First-principles data

With GGA-PBE, we obtain for cubic W<sub>3</sub>Ir (No. 223) a density of 19.55 g/cm³, an energy above competing phases of 129 meV/atom, a cohesive energy of 8.15 eV/atom and a states at Fermi level of 0.95 per eV per atom.
With GGA-PBE, we obtain for hexagonal Cs<sub>2</sub>Zn<sub>3</sub>As<sub>3</sub> (No. 189) a density of 4.04 g/cm³, an energy above competing phases of 94 meV/atom, a cohesive energy of 2.00 eV/atom and a states at Fermi level of 0.56 per eV per atom.